GGA-PBEsol predicts that orthorhombic SrCaVTaO6 [Pmmm] has a density of states within about 0.4 eV of the Fermi level of 0.247 states/eV per atom, a spin polarisation near the Fermi level of 59.57 % and a largest spin moment on one atom of 1.302 μB. rev-vdW-DF2 gives orthorhombic BN [Fmm2] a hole mass (harmonic mean over directions) of 0.925 m_e. r²SCAN+D4 gives monoclinic C4N4Se [C2/c] a density of 2.01 g/cm³ and an energy above competing phases of 551 meV/atom. PBEsol+DMFT at 600 K, paramagnetic gives monoclinic SrNi3O6 [C2/m] (double counting: following, kelvin: 600) a paramagnet's gap by DMFT of 0.8 eV, a paramagnet's largest lasting local moment along one axis by DMFT of 1.8 μB and a largest instantaneous local moment along one axis by DMFT of 1.84 μB. HSE gives monoclinic Zn2Sb3Br [C2/c] a volume of 29.5 Å³/atom. r²SCAN gives hcp Hf (under +4.5% shear between [0001] and [11-20]) a density of states within about 0.2 eV of the Fermi level of 0.698 states/eV per atom, a mean Fermi velocity of 4.196 10⁵ m/s, a Drude plasma energy (mean over directions) of 4.236 eV, a resistivity times mean free path, ρλ (mean over directions) of 13.93 10⁻¹⁶ Ω m², an energy relative to the unstrained cell of 8.431 meV/atom and a shear stress of 2.701 GPa. r²SCAN+rVV10 gives orthorhombic CsYZnTe3 [Cmcm] a calculated band gap of 1.73 eV. PET-OMat-S (machine-learned potential) gives Ti2GaC MAX phase [P63/mmc] a volume of 13.8 Å³/atom. r²SCAN predicts that cubic Rb3AgBr4 [Pm-3m] has a mean electron mass of 0.35 m_e. r²SCAN+U+rVV10 predicts that monoclinic Fe2OBr4 [C2/m] has a density of 3.67 g/cm³ and an energy above competing phases of 139 meV/atom. r²SCAN+rVV10 predicts that trigonal TlLuO2 [P-3m1] has a net moment of 0.00 μB/atom. HSE predicts that orthorhombic NaSi2N3 [Cmc21] has a net moment of 0.00 μB/atom. VASP (PBEsol) gives 4H-SiC, doped with 10^18.25 cm⁻³ Al, grown at 1300 °C with anion share 1 and 10^−1 bar of hydrogen, annealed at 1200 °C (remark: hydrogen from H2 or its compound with the anion, whichever gives it the lower chemical potential; an upper limit) a log10 of the compensating charge per cm³ of 12. SevenNet-l3i5 (machine-learned potential) gives rhombohedral VMoC [R3m] a volume of 11.9 Å³/atom. r²SCAN, of the electrons alone, at long wavelengths gives monoclinic Sn2SeBr2 [P21/m] a birefringence of 0.272 and a refractive index of 2.829. DFT-LDA gives trigonal HfZr2O6 [P-3m1] a calculated band gap of 3.39 eV. GGA-PBE gives trigonal Li13Ga5 [P-3m1] a net moment of 0.00 μB/atom. r²SCAN predicts that orthorhombic LaTiNbO6 [P212121] has a volume of 12.6 Å³/atom. GGA-PBE predicts that orthorhombic Ho2ReOsB4 [Pmn21] has an energy of formation of -0.56 eV/atom. r²SCAN predicts that rhombohedral Tl2WO3(TeO3) [R3m] has an electronic permittivity by r2SCAN of 4.99. r²SCAN+D4 predicts that rhombohedral Ac2CCl2 [R-3m] has a density of 6.23 g/cm³ and an energy above competing phases of 158 meV/atom. r²SCAN, from the optical spectrum gives cubic Th7P8 [Fm-3m] a plasma energy of the free electrons of 3.63 eV. r²SCAN+U fit to orders, Monte Carlo predicts that KNiFeF6 [Pmmm] has a Néel temperature by the fit to orders of 282 K. r²SCAN gives trigonal CrZnAsSe [P3m1] a largest atomic moment of 3.05 μB, a magnetisation of 0.44 T, a size of the spin polarisation at Fermi level of 71 % and a lead of parallel spins over the best other order of 5 meV per magnetic atom.